[MACE-MPA-0 (machine-learned potential)] cubic MgIn₃O (Pm3̄m): volume of the unit cell = 101.6 Å³, number of formula units Z = 1, volume per atom = 20.31 Å³
[r2SCAN] orthorhombic Hf₃MoCu₂ (Cmmm): volume of the unit cell (24 atoms) = 413.8 Å³
[PBEsol] tetragonal Zn₃CoN (P4/mmm): volume of the unit cell = 61.46 Å³, number of atoms in the cell = 5, volume per atom = 12.29 Å³
[r2SCAN] TiRuSi (Pnma): volume of the unit cell = 173.0 Å³, number of formula units Z = 4